| Compound | Space group | Theory | Result |
|---|---|---|---|
| RbCd₄P₂As | R-3m, #166 | r²SCAN | cell volume (hexagonal axes) 625.0 Å³; number of formula units Z 3 |
| HfNiSn half-Heusler | - | r²SCAN+D3 | unit cell volume (12 atoms) 221.5 Å³; volume per atom 18.46 Å³ |
| Rb₃CePa₂Te₆ | C2/m, #12 | r²SCAN+rVV10 | volume of the unit cell (Z = 2) 921.4 Å³ |
| RuCo₃ | P-6m2, #187 | GGA-PBE | cell volume (Z = 1) 46.98 Å³; volume per atom 11.75 Å³ |